MoCu8 [I4/mmm] by PBEsol → cell volume (18 atoms) 217.1 Å³, volume per atom 12.06 Å³
CoRu7 [P-6m2, hexagonal] by r2SCAN → cell volume 105.4 Å³, number of atoms in the cell 8
FePd3Ga4 [R3, rhombohedral] by r2SCAN → cell volume (hexagonal axes) 347.5 Å³, number of atoms in the cell 24
tetragonal strontium zirconate by SevenNet-0 (machine-learned potential) → cell volume (Z = 4) 287.7 Å³
Mo8BS16Cl3 [R32, rhombohedral] by r2SCAN+rVV10 → cell volume (hexagonal axes) 1662 Å³, number of formula units Z 3
HfMo2Nb2C5 [Imm2, orthorhombic] by PBE → cell volume (Z = 2) 222.2 Å³
Mg4SnGeSi2N8 [P1] by PBE → cell volume 190.9 Å³, number of atoms in the cell 16
Heusler Ni2NbGa [Fm-3m] by vdW-DF-cx → cell volume (Z = 4) 208.0 Å³